Computed values

| Formula | Method | Remark | Result |
|---|---|---|---|
| amorphous Si87Al13 oxide | r2SCAN+rVV10 | a learned potential made the glass; the cells have voids | harmonic cV at 500 K 0.974 J/(g K); harmonic cV at 600 K 1.04 J/(g K) |
| amorphous Si-Al-O-N (cation ratio Si:Al = 66:34, N/(N+O) = 0.35) | r2SCAN+rVV10 | a learned potential made the glass | harmonic cV at 500 K 0.979 J/(g K); harmonic cV at 600 K 1.04 J/(g K) |
| amorphous SiPAlOx (Si:P:Al = 67:23:10) | r2SCAN+rVV10 | a learned potential made the glass; the cells have voids | harmonic cV at 500 K 0.965 J/(g K); harmonic cV at 600 K 1.03 J/(g K) |
| amorphous SiAlOx (Si:Al = 88:12) | r2SCAN+rVV10 | a learned potential made the glass; the cells have voids | harmonic cV at 500 K 0.974 J/(g K); harmonic cV at 600 K 1.04 J/(g K) |
| amorphous TeO2-Li2O-ZnO (20 mol% ZnO and 15 mol% Li2O, balance TeO2) | r2SCAN+rVV10 | a learned potential made the glass | harmonic cV at 100 K 0.211 J/(g K); harmonic cV at 150 K 0.295 J/(g K); harmonic cV at 200 K 0.358 J/(g K); harmonic cV at 250 K 0.404 J/(g K); harmonic cV at 300 K 0.438 J/(g K); harmonic cV at 400 K 0.481 J/(g K) |
| Co–Ta–Fe–B glass (72 at.% Co, 12 at.% Ta, 5 at.% Fe and 11 at.% B) | r²SCAN | a learned potential made the glass | harmonic cV at 100 K 0.188 J/(g K); harmonic cV at 150 K 0.254 J/(g K); harmonic cV at 200 K 0.291 J/(g K); harmonic cV at 250 K 0.313 J/(g K); harmonic cV at 300 K 0.327 J/(g K); harmonic cV at 400 K 0.342 J/(g K) |
| amorphous Ta93Lu7 oxide | r2SCAN+rVV10 | a learned potential made the glass | harmonic cV at 100 K 0.126 J/(g K); harmonic cV at 150 K 0.184 J/(g K); harmonic cV at 200 K 0.229 J/(g K); harmonic cV at 250 K 0.263 J/(g K); harmonic cV at 300 K 0.289 J/(g K); harmonic cV at 400 K 0.323 J/(g K) |
| amorphous B-Mg-O-N (cation ratio B:Mg = 53:47, N/(N+O) = 0.32) | r2SCAN+rVV10 | a learned potential made the glass | harmonic cV at 500 K 1.19 J/(g K); harmonic cV at 600 K 1.27 J/(g K) |
| amorphous SiBaOx (Si:Ba = 67:33) | r2SCAN+rVV10 | a learned potential made the glass | harmonic cV at 100 K 0.220 J/(g K); harmonic cV at 150 K 0.310 J/(g K); harmonic cV at 200 K 0.381 J/(g K); harmonic cV at 250 K 0.438 J/(g K); harmonic cV at 300 K 0.486 J/(g K); harmonic cV at 400 K 0.557 J/(g K) |
| amorphous Zn63Sn22In15 oxide | r2SCAN+rVV10 | a learned potential made the glass | harmonic cV at 500 K 0.496 J/(g K); harmonic cV at 600 K 0.510 J/(g K) |
| amorphous Al67La33 oxynitride with 38% N | r2SCAN+rVV10 | a learned potential made the glass | harmonic cV at 100 K 0.180 J/(g K); harmonic cV at 150 K 0.280 J/(g K); harmonic cV at 200 K 0.363 J/(g K); harmonic cV at 250 K 0.429 J/(g K); harmonic cV at 300 K 0.480 J/(g K); harmonic cV at 400 K 0.548 J/(g K) |
| Co–Ga–Zr–B glass (75 at.% Co, 12 at.% Ga, 7 at.% Zr and 6 at.% B) | r²SCAN | a learned potential made the glass | harmonic cV at 500 K 0.404 J/(g K); harmonic cV at 600 K 0.408 J/(g K) |
| amorphous Sb20As10Se53Te17 | r2SCAN+rVV10 | a learned potential made the glass | harmonic cV at 100 K 0.201 J/(g K); harmonic cV at 150 K 0.229 J/(g K); harmonic cV at 200 K 0.242 J/(g K); harmonic cV at 250 K 0.249 J/(g K); harmonic cV at 300 K 0.252 J/(g K); harmonic cV at 400 K 0.256 J/(g K) |
| amorphous Si-Sr-O-N (cation ratio Si:Sr = 94:6, N/(N+O) = 0.67) | r2SCAN+rVV10 | a learned potential made the glass | harmonic cV at 100 K 0.188 J/(g K); harmonic cV at 150 K 0.329 J/(g K); harmonic cV at 200 K 0.457 J/(g K); harmonic cV at 250 K 0.569 J/(g K); harmonic cV at 300 K 0.663 J/(g K); harmonic cV at 400 K 0.806 J/(g K) |
| amorphous SiBaGeOx (Si:Ba:Ge = 73:17:10) | r2SCAN+rVV10 | a learned potential made the glass | harmonic cV at 100 K 0.231 J/(g K); harmonic cV at 150 K 0.339 J/(g K); harmonic cV at 200 K 0.426 J/(g K); harmonic cV at 250 K 0.499 J/(g K); harmonic cV at 300 K 0.559 J/(g K); harmonic cV at 400 K 0.650 J/(g K) |
| amorphous BSiOx (B:Si = 60:40) | r2SCAN+rVV10 | a learned potential made the glass | harmonic cV at 100 K 0.311 J/(g K); harmonic cV at 150 K 0.460 J/(g K); harmonic cV at 200 K 0.592 J/(g K); harmonic cV at 250 K 0.708 J/(g K); harmonic cV at 300 K 0.810 J/(g K); harmonic cV at 400 K 0.975 J/(g K) |
| amorphous TaAlOx (Ta:Al = 95:5) | r2SCAN+rVV10 | a learned potential made the glass | harmonic cV at 100 K 0.129 J/(g K); harmonic cV at 150 K 0.189 J/(g K); harmonic cV at 200 K 0.235 J/(g K); harmonic cV at 250 K 0.271 J/(g K); harmonic cV at 300 K 0.298 J/(g K); harmonic cV at 400 K 0.333 J/(g K) |
| amorphous Zr64Lu18La13Hf5 oxide | r2SCAN+rVV10 | a learned potential made the glass | harmonic cV at 500 K 0.439 J/(g K); harmonic cV at 600 K 0.452 J/(g K) |
| amorphous aluminum boron oxide (B/(Al+B) = 0.39) | r2SCAN+rVV10 | a learned potential made the glass | harmonic cV at 100 K 0.256 J/(g K); harmonic cV at 150 K 0.428 J/(g K); harmonic cV at 200 K 0.582 J/(g K); harmonic cV at 250 K 0.712 J/(g K); harmonic cV at 300 K 0.820 J/(g K); harmonic cV at 400 K 0.980 J/(g K) |
| amorphous As–Te–Se (40 at.% As, 34 at.% Te and 26 at.% Se) | r2SCAN+rVV10 | a learned potential made the glass | harmonic cV at 100 K 0.199 J/(g K); harmonic cV at 150 K 0.230 J/(g K); harmonic cV at 200 K 0.244 J/(g K); harmonic cV at 250 K 0.251 J/(g K); harmonic cV at 300 K 0.255 J/(g K); harmonic cV at 400 K 0.260 J/(g K) |
| amorphous hafnium titanium oxide (Ti/(Hf+Ti) = 0.28) | r2SCAN+rVV10 | a learned potential made the glass | harmonic cV at 500 K 0.382 J/(g K); harmonic cV at 600 K 0.395 J/(g K) |
| amorphous SnMgZnWOx (Sn:Mg:Zn:W = 56:23:16:5) | r2SCAN+rVV10 | a learned potential made the glass | harmonic cV at 100 K 0.174 J/(g K); harmonic cV at 150 K 0.263 J/(g K); harmonic cV at 200 K 0.333 J/(g K); harmonic cV at 250 K 0.385 J/(g K); harmonic cV at 300 K 0.424 J/(g K); harmonic cV at 400 K 0.473 J/(g K) |
| amorphous Al54La46 oxide | r2SCAN+rVV10 | a learned potential made the glass | harmonic cV at 500 K 0.536 J/(g K); harmonic cV at 600 K 0.556 J/(g K) |
| Ni–Zr–P glass (82 at.% Ni, 7 at.% Zr and 11 at.% P) | r²SCAN | a learned potential made the glass | harmonic cV at 500 K 0.418 J/(g K); harmonic cV at 600 K 0.422 J/(g K) |